## BaNbO2S [P4/mmm]
MACE-MPA-0 (machine-learned potential) results
unit cell volume (5 atoms): 87.10 Å³
volume per atom: 17.42 Å³

## FrKGaAgCl6 [No. 216]
r²SCAN results
volume of the conventional unit cell: 1066 Å³
number of formula units Z: 4

## BaVTeO6 [No. 163]
r2SCANh results
unit cell volume (Z = 2): 266.4 Å³
volume per atom: 14.80 Å³

## LaN2 [No. 15]
MACE-MPA-0 (machine-learned potential) results
unit cell volume (Z = 4): 189.3 Å³
volume per atom: 15.77 Å³

## ordered In0.5Al0.5Sb [No. 115]
MACE-MPA-0+D3(BJ) (machine-learned potential) results
unit-cell volume: 126.5 Å³
number of atoms in the cell: 4

## lithium metaphosphate (LiPO3) [No. 9]
r2SCAN+rVV10 results
unit-cell volume: 270.0 Å³
number of atoms in the cell: 20
volume per atom: 13.50 Å³

## CeGdSi2Br2 [No. 156]
r2SCAN+rVV10 results
cell volume: 154.1 Å³
number of atoms in the cell: 6
volume per atom: 25.69 Å³

## In8GaSi [No. 1]
PET-OMAD-S (machine-learned potential) results
unit cell volume (Z = 1): 242.4 Å³

## Hf3O [No. 155]
MACE-MPA-0 (machine-learned potential) results
volume of the conventional unit cell (hexagonal axes): 823.6 Å³
number of atoms in the cell: 48
volume per atom: 17.16 Å³

## Pd5CdAs [No. 123]
r²SCAN results
unit cell volume: 113.0 Å³
number of atoms in the cell: 7
volume per atom: 16.14 Å³

## BaCaWF7 [P21/c]
r2SCAN+U results
cell volume V: 608.0 Å³
number of atoms in the cell: 40

## cubic lead titanate
LDA+U results
unit cell volume (5 atoms): 59.72 Å³

## MgHg(SeO3)2 [P21/c]
r²SCAN results
unit cell volume (20 atoms): 277.0 Å³

## ordered Sn0.4Si0.6 [No. 160]
PBEsol results
cell volume V (hexagonal axes): 765.3 Å³
number of atoms in the cell: 30

## Ba5Cr2V3O14 [No. 1]
PBE+U results
cell volume: 358.8 Å³
number of atoms in the cell: 24
volume per atom: 14.95 Å³

## antiperovskite Sc3InN
LDA results
volume of the unit cell (5 atoms): 84.01 Å³

## LaNi2As2 [No. 69]
r²SCAN results
unit-cell volume (Z = 4): 345.9 Å³

## Al2SiTe [No. 122]
r2SCAN+rVV10 results
volume of the conventional unit cell: 419.5 Å³
number of atoms in the cell: 16

## FeSc4Cl5 [No. 134]
r²SCAN results
volume of the conventional unit cell: 1729 Å³
number of formula units Z: 8
volume per atom: 21.61 Å³

## Ni4FeS4 [I-42m]
r²SCAN results
unit-cell volume: 268.9 Å³
number of formula units Z: 2
volume per atom: 14.94 Å³

## Zr2IrNi3 [No. 166]
LDA results
cell volume (hexagonal axes): 251.0 Å³
number of atoms in the cell: 18

## CaMg2Y3Te3Se3 [No. 8]
PBEsol results
unit cell volume: 602.2 Å³
number of atoms in the cell: 24

## Ga2Ge2O7 [No. 12]
SevenNet-0 (machine-learned potential) results
conventional cell volume: 257.8 Å³
number of atoms in the cell: 22
volume per atom: 11.72 Å³

## TiAgIrAl [No. 216]
SCAN results
cell volume (Z = 4): 239.1 Å³